SrSbSe3 [R-3], 2D sheet, 1L by PBE+D3(BJ) -> mean distance to the nearest neighbour 2.642 Å, height between the outermost atoms 3.873 Å, lattice constant a 7.173 Å
AlB2-type TaB2 [P6/mmm], shear strain of +5.4% between the [1-100] and [0001] directions by DFT-PBEsol -> mean distance to the nearest neighbour 1.972 Å, shortest distance from B to its first shell of neighbours 1.779 Å, longest distance from B to its first shell of neighbours 1.783 Å
CoAl, thin (110)-oriented layer, about 8 Å thick, with iron in place of the outermost aluminum by DFT-PBEsol -> mean distance to the nearest neighbour 2.401 Å, height between the outermost atoms 5.942 Å, distance from a replaced site to the nearest atom of the rest of the film 2.389 Å
ordered Ta0.5Nb0.5B [P4/mmm], using the TaNbC2 cell parameters by DFT-r2SCAN -> mean distance to the nearest neighbour 2.237 Å, mean distance from the B site to its 6 nearest neighbours 2.237 Å